Simulation summary

compound & symmetry & case & method & adsorption energy of CO at a cation site [eV] & adsorption energy of H2O at a cation site [eV] & relative energy of adsorption ΔEad(CO) − ΔEad(H2O) at a surface metal or metalloid ion [eV] \\
\hline
VCoCuO4 & Cmcm, orthorhombic & (10-1) surface plane, on: cation & r2SCAN+U & -0.88 & -0.97 & 0.10 \\
ReO3-type UO3 & - & (100) surface plane, on: cation & r2SCAN+U & -0.50 & -1.04 & 0.54 \\
BaCu2O2 & I41/amd & (100) surface, on: cation & r2SCAN & -1.30 & -1.28 & -0.01 \\